First-principles data

cubic perovskite barium plumbate was studied in r2SCAN, where its elastic constant (C11) equals 235 GPa, its elastic constant (C12) equals 63.8 GPa and its elastic constant (C44) equals 63.3 GPa.

Within r2SCAN+rVV10, PdSnS4 (P2/m) is found to have an elastic constant (C44) of 9.3 GPa, an elastic constant (C55) of 14.9 GPa, an elastic constant (C66) of 56.2 GPa, an elastic constant (C15) of 7.4 GPa, an elastic constant (C25) of -6.6 GPa and an elastic constant (C35) of 1.1 GPa.